formula	space group	case	theory	linear specific heat coefficient γ [mJ/(mol K²)]
monoclinic Mg2NbPb	C2/m	-	PBEsol+DMFT	12.288
cubic Co3Ni (111) surface	Pm-3m	8.0 Å film	PBEsol+DMFT	94.40
monoclinic Hf4Mo	C2/m	-	PBEsol+DMFT	12.815
Co3PdNi	Cmcm	-	PBEsol+DMFT	81.70
rhombohedral Ti3Mg2	R-3m	-0.8% biaxial strain in the (0001) plane	PBEsol+DMFT	37.065
orthorhombic WRuAg2	Cmcm	on the lattice of WRuIr2	PBEsol+DMFT	7.288
orthorhombic IrMoO5	Pmma	-	PBEsol+DMFT	5.677
tetragonal PtAuNiGa	P4/nmm	-	PBEsol+DMFT	5.680